First-principles data

tetragonal ZnIn2GeP4 in I-42m
functional: r²SCAN+rVV10
lattice thermal conductivity in its best direction at 300 K by the Boltzmann equation in r2SCAN: 29.44 W/(m K)

Cd2GeS4 in I-42m
functional: DFT (r2SCAN)
lattice thermal conductivity in its best direction at 300 K by the Boltzmann equation in r2SCAN: 5.46 W/(m K)

tetragonal MgSnSb2 in I-42d, temperature: 300
functional: r²SCAN+rVV10
lattice thermal conductivity in its best direction at 300 K by the Boltzmann equation in r2SCAN: 8.00 W/(m K)
mean lattice thermal conductivity with one isotope of each element at 300 K by the Boltzmann equation in r2SCAN: 8.03 W/(m K)
share of the heat-carrying phonons' scattering that is by four-phonon collisions at 300 K by the Boltzmann equation in r2SCAN: 18.6 %
free path beyond which half of the heat is carried at 300 K by the Boltzmann equation in r2SCAN: 330.8 nm
lattice thermal conductivity along a at 300 K by the Boltzmann equation in r2SCAN: 7.87 W/(m K)
lattice thermal conductivity along b at 300 K by the Boltzmann equation in r2SCAN: 7.87 W/(m K)

cubic ordered Mg0.75Zn0.25S in P-43m
functional: r²SCAN+rVV10
lattice thermal conductivity in its best direction at 300 K by the Boltzmann equation in r2SCAN: 17.44 W/(m K)